At the DFT (r2SCAN) level, Zr2Ta2C3 (C2/m) shows a bulk elastic modulus of 220 GPa.
According to DFT (r2SCAN), ZrZn2In (P4/mmm) has a G-modulus of 65.1 GPa, an elastic modulus (E) of 161 GPa, a Poisson ratio of 0.24, a crystallographic density Dx of 7.72 g/cm³, a modulus of hydrostatic compression of 101 GPa and a universal elastic anisotropy index of 0.13.
At the r2SCAN+D3(BJ)-ATM level, YSeO3F (P21/m) (uniaxial strain ε = +0.75% along [100]) shows a low-frequency dielectric constant of 8.
At the MACE-MPA-0 (machine-learned potential) level, Pb2C (I-4m2) shows a lowest optical-branch frequency at the BZ center (negative for an imaginary mode) of 30.36 1/cm.
According to r2SCAN+rVV10, C16H14O2 (P21) has a ΔE_hull of 210 meV per atom, an E_coh of 5.15 eV/atom and a crystallographic density Dx of 1.35 g/cm³.
According to DFT (r2SCAN), NbPSe (Immm) has a lowest optical-branch frequency at the BZ center (negative for an imaginary mode) of 147.2 1/cm.
At the DFT (r2SCAN) level, CeNiSn2 (Cmcm) shows a volume scaling exponent of the magnetic moment of 0.49 and a modulus of hydrostatic compression of 80.3 GPa.
According to DFT (r2SCAN), Cr2Pd9Ag (P4/mmm) has a ΔHf of -0.1 eV/atom.
At the DFT (r2SCAN) level, Ga7AlN4P4 (P3m1) (+3.38% shear strain between [0001] and [11-20]) shows an E_strained − E_unstrained of 3.147 meV per atom and a σ_shear of 1.903 GPa.
According to PET-MAD-S 1.6 (machine-learned potential), MgRh2ZnGa2 (P-3m1) has a lowest optical-branch frequency at the BZ center (negative for an imaginary mode) of 93.17 1/cm.
According to DFT (r2SCAN), LaMo2SbO9 (C2/c) has a calculated SOC-corrected minimum direct gap of 3.57 eV.
At the DFT (r2SCAN) level, Fe3Ni4Pd (Pmma) shows a μ_Pd of 0.30 μ_B.
According to r2SCAN, without spin-orbit coupling, at 300 K, Ba18Y11BiMo6O54 (P-1) has an electron DOS mass of 5.89 m_e and a DOS effective mass md* for holes of 9.96 m_e.
At the r2SCAN+rVV10 level, CuIn2AsSe2 (I-4m2) shows a bulk elastic modulus of 63 GPa.
At the DFT (r2SCAN) level, NiPt5 (C2/m) (remark: metallic, and in good metals electrons carry most of the heat) shows a B/G of 3.20, a longitudinal sound velocity of 4.25 km/s, a transverse sound velocity of 2.00 km/s, a vm of 2.25 km/s, a Debye temperature of 273 K and a minimum phonon thermal conductivity of 0.76 W/m·K.
At the DFT (r2SCAN) level, BaCuAl2 (R-3m) shows a ΔHf of -0.2 eV/atom.
At the DFT (r2SCAN) level, La2CoPdN (P4/mmm) shows a maximum ρλ over the transport axes of 27.8 ×10⁻¹⁶ Ω m².
At the DFT (PBEsol) level, a (11-20) film of YCuP (about 8 Å thick (on the ordered crystal's own axes), with Co for the outermost Cu) shows a net magnetic moment μ of 0.0 Bohr magnetons per atom.
According to r2SCAN+rVV10, ThHTeI (R3m) (300 K) has a phonon thermal conductivity of 7.1 W/m·K, an isotopically pure lattice thermal conductivity of 7.2 W/m·K, a κL at 100 nm grain size of 3.9 W/m·K, a thermal diffusivity due to phonons of 6.1 mm²/s, a CV of 1.17 MJ/(m³ K) and an anharmonic phonon line width in % of frequency (heat-capacity-weighted average) of 1.3.
According to DFT (r2SCAN), TiPtGa2 (Cmcm) has a reflectivity for light of wavelength 450 nm of 50 %, a reflectivity for light of wavelength 550 nm of 53 %, a reflectivity for light of wavelength 633 nm of 52 % and a reflectivity for light of wavelength 650 nm of 52 %.
At the r2SCAN+SOC level, L12 ZrAl3 shows a DOS near EF (about ±0.4 eV) of 0.403 states/eV per atom.
According to r2SCAN with HSE06 band edges, the Nb(In) defect in wolframite InNbO4 has an unpaired electron count at charge +2 of 0.00, an unpaired electron count at charge +1 of 1 and an unpaired electron count at charge 0 of 2.
At the DFT (r2SCAN) level, Ba3Lu4O9 (R3) shows a bulk elastic modulus of 120 GPa.
At the r2SCAN+rVV10 level, Rb2PuZrTe4 (P2/m) shows a cell volume per atom of 36 Å³ per atom.